DFT results

Formula & Space group & System & Method & Remark & Result & experiment \\
\hline
Rh4Ru & R-3m & - & HSE06 hybrid DFT & - & calculated band gap 0.0 eV & - \\
VPd2Ag & #139 & in the unit cell of VPd2Cu & DFT (PBEsol) & - & calculated band gap 0.0 eV & - \\
LiOH (lithium hydroxide) & #129 & - & r2SCAN+rVV10 & - & cohesive energy 3.93 eV per atom & cohesive energy = 263.68 kcal/mol (single crystal, 0 K) \\
L12 trititanium aluminide & - & (111) slab, terminated by Ti3Al over Ti3Al & r2SCAN meta-GGA & - & work function 4.3 eV & - \\
TaW3Mo4 & #47 & (100) in-plane biaxial strain of +0.75% & HSE06 hybrid DFT & - & lowest optical phonon at the zone centre (negative if imaginary) 102.6 cm⁻¹ & - \\
AgCuS3 & #15 & - & r2SCAN meta-GGA & - & formation energy 0.0 eV per atom & - \\
Bi2O3 (bismuth oxide) & #220 & - & HSE06 hybrid DFT & - & least vertical distance from the electrons' band to the next, near its edge, in HSE06, up to 5 eV 0.01 eV & - \\
BiBS3O12 & #15 & - & r2SCAN meta-GGA & - & energy above hull 0.0 meV/atom; cohesive energy 4.58 eV/atom; density 3.84 g/cm³; formation energy with spin-orbit coupling -1.516 eV/atom & - \\
Sr3Sb2Te2S4 & #166 & - & r2SCAN+rVV10 & - & nearest neighbours (Sb–Te) 2.98 Å; nearest neighbours (Sr–S) 2.98 Å & - \\
Sr2LaNbO6 & #14 & - & r2SCAN meta-GGA & - & formation energy -3.3 eV per atom & - \\
non-crystalline S-Sb-Se-Ge (23 at.% Sb, 20 at.% Se and 7 at.% Ge, balance S) & - & - & r2SCAN+rVV10 & a learned potential made the glass & density 3.81 g/cm³ & - \\
V4Fe5Zn & #123 & - & r2SCAN meta-GGA & - & plasma frequency 2.81 eV; rms Fermi velocity 2.05 ×10⁵ m/s; resistivity times mean free path 15.5 ×10⁻¹⁶ Ω m²; lowest plasma frequency 1.16 eV; highest plasma frequency 3.34 eV; resistivity times mean free path along best axis 11.1 ×10⁻¹⁶ Ω m² & - \\